Calculated properties

With GGA-PBEsol, we obtain for 4H-Ag in P63/mmc (started as P63/mmc) a lowest optical phonon at the zone centre (negative if imaginary) of 52.91 cm⁻¹, a mean linear thermal expansion coefficient at 300 K of 17.03 10⁻⁶/K, a thermal expansion coefficient across the c axis at 300 K of 17.62 10⁻⁶/K, a thermal expansion coefficient along the c axis at 300 K of 15.85 10⁻⁶/K, a mean Grüneisen parameter at 300 K of 2.466 and a heat capacity at constant pressure at 300 K of 25.39 J/(mol K). Experiment gives Ag (Fm-3m) a linear thermal expansion coefficient of 19.3 10⁻⁶/K (273 to 373 K), a linear thermal expansion coefficient of 19 10⁻⁶/K (298 K), a linear thermal expansion coefficient of 19.5 10⁻⁶/K (273 to 373 K, mean, from total elongation 0-100 °C) and a Grüneisen parameter of 2.4 (300 K, nominal value). Experiment gives Ag (fcc, Fm-3m) a heat capacity of 25.35 J/(mol K) (298 K).